r2SCAN+U predicts that LiMnCrTi3(PO4)6 in #146 has a calculated minimum vertical gap between the valence and conduction bands of 2.58 eV.

r²SCAN gives Ca6RhAg5 in #65 a bare conduction-electron plasma energy Ep of 5.23 eV, a lowest principal unscreened plasma frequency of 5.16 eV, a lowest plasmon frequency of 10.45 eV, a −ε′/ε″ (633 nm) of 1.2, a solar absorptance at zero transmittance of 29 % and a visible light transmittance of a 10 nm film of 46 %.

r²SCAN gives SrAu2ZnSi in #119 a plasma frequency of 4.89 eV, a root mean square (RMS) electron velocity on the Fermi surface of 7.67 ×10⁵ m/s, a resistivity–mean free path product (ρλ) of 17.1 ×10⁻¹⁶ Ω m², a lowest free-carrier plasma energy of 3.89 eV, a maximum plasma frequency of 5.32 eV and a resistivity × MFP along the best axis of 13.9 ×10⁻¹⁶ Ω m².

r²SCAN gives Hf5TaFe4 in #123 a principal component of the electric field gradient at the tantalum site of 5.56 ×10²¹ V/m², a Ta quadrupolar asymmetry parameter ηQ of 0.00, an absolute value of eQV_zz/h at the tantalum nucleus of 427 MHz and a highest-frequency Ta NQR line of 91.4 MHz.